First-principles data

r2SCAN with HSE06 band edges gives a Li atom occupying a Zn lattice site in spinel ZnSc<sub>2</sub>S<sub>4</sub> (defect formation energy minimized over growth conditions) a formation energy with Fermi level in mid gap of 0.41 eV. MACE-MPA-0+D3(BJ) (machine-learned potential) predicts that SnPtS3Se (space group Cm) (remark: without LO-TO splitting) has a highest zone-center phonon frequency of 333 cm-1. PBEsol predicts that MgB2GeO6 (space group R-3) has a mean electron effective mass of 1.05 m_e. RPA+ on HSE06's orbitals predicts that Ni<sub>i</sub> migration in AlAs (zinc-blende, neutral charge state) has a migration barrier (in all three dimensions) of 0.56 eV. SevenNet-0 (machine-learned potential) gives tetragonal BaMgIn<sub>3</sub> (space group I-4m2) ((001) in-plane biaxial strain of -1%) a lowest optical phonon at the zone centre (negative if imaginary) of 27.27 cm⁻¹. PBEsol gives orthorhombic NbRu<sub>2</sub>Zn (space group Immm) an elastic Debye temperature of 394.7 K. MACE-MPA-0 (machine-learned potential) predicts that Bi2Ge2O7 (space group C2/m) has a volume of 15.5 Å³/atom. r2SCAN+rVV10 with HSE06 band edges gives 1L-MoSSe (Se side down) in contact with Nb(110) (remark: this method failed a lab check: a barrier's change between two contacts, against spectra) an electron barrier of 0.877 eV and a hole barrier of 1.07 eV. HSE06 gives monoclinic Mg<sub>2</sub>HgZnS<sub>4</sub> (space group Cm) a shortest distance from Zn to its first shell of neighbours of 2.350 Å and a longest distance from Zn to its first shell of neighbours of 2.384 Å. PBEsol gives LiBi3O8 (space group C2/m) a volume of 13.8 Å³/atom. r2SCAN+rVV10 with HSE06 band edges predicts that a P-site vacancy in monoclinic GeP (space group C2/m) (lattice site 4i, frac. coords [0.34, 0, 0.95]) (remark: further charges may be stable) has a zero phonon line (electron capture at charge 0) of 0.83 eV, a relaxation energy (electron capture at charge 0) of 0.18 eV, a mean phonon energy (electron capture at charge 0) of 26 meV, a lower bound on the Huang Rhys factor (electron capture at charge 0) of 6.9, a classical barrier to nonradiative capture (electron capture at charge 0) of 0.58 eV and an emission peak if radiative (electron capture at charge 0) of 0.65 eV. PBEsol gives monoclinic GaTaSe<sub>4</sub> (space group P2/c) a lowest optical phonon at the zone centre (negative if imaginary) of -38.31 cm⁻¹.